Computed values

compound; space group; case; lab value; method; result
O6Pb2TiZr; Pmm2, orthorhombic; -; -; PBE0; computed minimum direct band gap 4.344 eV
Mo3Pt5; Pmm2; +3.6% uniaxial strain along [100], other dimensions held; -; MEAM (force field); "E_strain 16.26 meV/atom; tension-positive uniaxial stress 8.923 GPa"
Br4CsInTl2; P2/m, monoclinic; -; -; HSE06; computed E_gap 2.90 eV
CeOs4P12; Im-3, cubic; -; -; r²SCAN; electron band mass 4.70 m_0
CuLaSi; P-6m2, hexagonal; -; -; r²SCAN; "silicon 3p occupation number per atom 3.3; Si 3p-band center vs. E_F (occupied states) -2.18 eV"
Nb; Fd-3m; -; "Nb (Im-3m): shear modulus 38.2 GPa (polycrystal, 293 K, compact niobium); Nb (bcc, Im-3m): Young's modulus 104.9 GPa"; BLYP; "DOS within ~0.2 eV of E_F 1.163 states/eV per atom; G_Hill 35.82 GPa; polycrystalline Young's modulus (Hill) 99.82 GPa; elastic stiffness c11 201.6 GPa; elastic stiffness c12 133.5 GPa; elastic stiffness c44 37.02 GPa"
AgCu5Y6; Cmmm, orthorhombic; -; -; r²SCAN; "elastic stiffness constant C11 123 GPa; elastic stiffness constant C12 50.5 GPa; elastic stiffness constant C13 49.6 GPa; elastic stiffness constant C22 123 GPa; elastic stiffness constant C23 49.4 GPa; elastic stiffness constant C33 124 GPa"
LaIr2B2C; I4/mmm; -; -; PBEsol; DOS within ~0.2 eV of E_F 0.402 states/eV per atom
Ni9S8; Fm-3m, cubic; -; -; r²SCAN; "mean atoms-in-molecules (AIM) charge on Ni 0.54 e; mean atoms-in-molecules (AIM) charge on S -0.61 e"
Ti7Co3; P63mc; -; -; r²SCAN; "titanium 3d density of states at the Fermi energy per eV per titanium atom 0.95; cobalt 3d density of states at the Fermi energy per eV per cobalt atom 0.46"
AgAl5S8; F-43m, cubic; -; -; r²SCAN; E_f -1.13 eV/atom
Al2Ni3Zn; P4/mmm, tetragonal; (110) facet, 6.1 Å slab; -; PBEsol; computed E_gap 0.00 eV
Bi6O19Sr4; I23, cubic; -; -; HSE06 + spin-orbit coupling; thermoelectric power of the undoped crystal at 900 K with density-of-states scattering -791 μV/K
HfMg2Pd2; Cmmm, orthorhombic; -; -; r²SCAN; "reflectivity for light of wavelength 450 nm 42 %; reflectivity for light of wavelength 550 nm 47 %; reflectivity for light of wavelength 633 nm 61 %; reflectivity for light of wavelength 650 nm 63 %"
MgS6Sr5; C2/m, monoclinic; -; -; GW (G0W0 from r²SCAN); computed E_gap 4.29 eV
AuBa2Mg3Sn4; P-4m2, tetragonal; -; -; r²SCAN; "interband contribution to ε_2 at 3 eV 14; interband contribution to ε_2 at 5 eV 5.0"